Computed values

* CdInS2Br (C2/m): DFT (r2SCAN) volume of the unit cell (Z = 4) 488.8 Å³
* Li2InAlSe4 (I-42m): hybrid DFT (HSE06) cell volume V 391.2 Å³, number of formula units Z 2, volume per atom 24.45 Å³
* ordered In0.25Al0.75Sb (P-43m): r2SCAN+rVV10 unit cell volume (8 atoms) 243.5 Å³
* aluminum thallium antimonide AlTlSb2 (I-42d): MS-B86bl unit cell volume 534.2 Å³, number of atoms in the cell 16
* CNZr2 (R-3m): DFT (r2SCAN) volume of the unit cell (hexagonal axes) 150.9 Å³, number of atoms in the cell 12
* lithium silver antimonide LiAg2Sb (Fm-3m): DFT-PBEsol unit-cell volume 292.5 Å³, number of formula units Z 4
* strontium cobalt germanide Sr2Co2Ge (Fdd2): DFT-PBE unit cell volume (Z = 8) 881.2 Å³
* Ag2Ca2O5Si (P21/m): DFT (r2SCAN) unit cell volume (Z = 2) 336.4 Å³
* Ne (Im-3m): DFT (LDA) unit cell volume 29.15 Å³, number of atoms in the cell 2
* MgRuAgIn intermetallic (P-42m): DFT (r2SCAN) volume of the conventional unit cell (Z = 4) 271.0 Å³
* Ge3O8Sn2 (C2/m): MACE-MPA-0 (machine-learned potential) conventional cell volume (26 atoms) 394.9 Å³, volume per atom 15.19 Å³
* BeCdZnSe3 (Imm2): DFT-PBEsol unit cell volume (12 atoms) 265.7 Å³